According to DFT-PBEsol, Ti$_{2}$TaFe (space group I4/mmm) (remark: doubtful: it relaxed to a cell whose proportions differ from the given one's by over 8%) has a unit cell volume of 236.9 Å³ and a number of formula units Z of 4.
At the DFT-r2SCAN level, Sr$_{5}$CdIr$_{4}$O$_{18}$ (space group C2) shows a unit cell volume of 843.4 Å³, a number of atoms in the cell of 56 and a volume per atom of 15.06 Å³.
According to r2SCAN+U, YPuO4 (space group P4/mmm) has a unit cell volume of 75.06 Å³ and a number of atoms in the cell of 6.
According to DFT-r2SCAN, DyNbO4 (space group I41/a) has a unit cell volume (Z = 4) of 295.9 Å³.
According to DFT-PBE, fluorite-type purple plague has a unit cell volume of 222.4 Å³ and a number of atoms in the cell of 12.
At the DFT-PBEsol level, GaSeF (space group P6$_{3}$mc) shows a unit cell volume of 94.98 Å³ and a number of atoms in the cell of 6.
At the DFT-PBEsol level, La$_{2}$LuScO$_{6}$ (space group P3m1) shows a unit cell volume (10 atoms) of 138.2 Å³.
At the DFT-PBEsol level, V$_{2}$B (space group I4/mcm) shows a unit cell volume (Z = 4) of 123.4 Å³ and a volume per atom of 10.29 Å³.
At the DFT-r2SCAN level, CaMgO$_{2}$ (calcium magnesium oxide) (space group P4/nmm) shows a unit cell volume of 101.2 Å³ and a number of formula units Z of 2.
At the DFT-PBE level, Mn$_{2}$CoPtNi$_{12}$ (space group I4/mmm) shows a unit cell volume of 368.6 Å³, a number of formula units Z of 2 and a volume per atom of 11.52 Å³.
At the r2SCAN+rVV10 level, Pt2Ag4Au3 (space group P-3m1) shows a unit cell volume of 148.1 Å³, a number of atoms in the cell of 9 and a volume per atom of 16.46 Å³.
According to DFT-r2SCAN, LiBO2 (space group Pna21) has a unit cell volume (Z = 4) of 114.7 Å³ and a volume per atom of 7.170 Å³.
At the r2SCAN+rVV10 level, Ba$_{2}$CdBr$_{6}$ (space group P$\bar{3}$1m) shows a unit cell volume (9 atoms) of 342.1 Å³.
At the PET-OMAD-S (machine-learned potential) level, RuS2 (space group Pnnm) shows a unit cell volume of 89.72 Å³, a number of formula units Z of 2 and a volume per atom of 14.95 Å³.
At the r2SCAN+U+rVV10 level, CrOBr (space group Pmmn) shows a unit cell volume of 104.4 Å³ and a number of atoms in the cell of 6.
At the DFT (LDA) level, BiAsSe$_{2}$Te (space group R3m) shows a unit cell volume (hexagonal axes, 15 atoms) of 392.9 Å³.